[r²SCAN+rVV10] Na3PO4 (I-42m): volume of the conventional unit cell (16 atoms) = 213.3 Å³
[GGA-PBEsol] RuCoAl (Cmcm): volume of the conventional unit cell (12 atoms) = 150.2 Å³
[DFT-LDA] WAl5 (P6322): volume of the conventional unit cell = 177.9 Å³, number of formula units Z = 2
[r²SCAN+U] Mn₃F₈ (C2/m, monoclinic): volume of the conventional unit cell = 287.3 Å³, number of formula units Z = 2
[GGA-PBEsol] Mg₄TeO₇ (F-43m, cubic): volume of the conventional unit cell = 636.0 Å³, number of atoms in the cell = 48
[r²SCAN] BeAs2 (I41/amd): volume of the conventional unit cell (12 atoms) = 226.0 Å³
[r²SCAN+U] NiPt2O2(AsO4) (C2/c): volume of the conventional unit cell = 457.2 Å³, number of formula units Z = 4
[r²SCANh] YAgBi22Al8O48 (Pm): volume of the conventional unit cell (Z = 1) = 1190 Å³
[GGA-PBEsol] MnFeNi₂Pt₄ (I4/mmm, tetragonal): volume of the conventional unit cell (Z = 2) = 212.5 Å³, volume per atom = 13.28 Å³
[PET-OMAD-S (machine-learned potential)] rocksalt SnSb (Fm-3m, cubic): volume of the conventional unit cell (8 atoms) = 225.0 Å³
[r²SCAN] CaAs₃ (P-1, triclinic): volume of the conventional unit cell = 187.4 Å³, number of formula units Z = 2, volume per atom = 23.43 Å³
[r²SCAN] Hf₃GeO₈ (P-43m, cubic): volume of the conventional unit cell = 127.8 Å³, number of atoms in the cell = 12
[GGA-PBE] Re3B (Cmcm): volume of the conventional unit cell = 200.3 Å³, number of formula units Z = 4
[GGA-PBEsol] ZrCo2Sb2 (P-3m1): volume of the conventional unit cell (5 atoms) = 89.09 Å³
[PET-OMAD-S (machine-learned potential)] NaBiS₂ (Cmmm, orthorhombic): volume of the conventional unit cell (Z = 8) = 747.5 Å³
[r²SCAN+D3(BJ)] In₄SeS₅ (Cm, monoclinic): volume of the conventional unit cell (20 atoms) = 467.8 Å³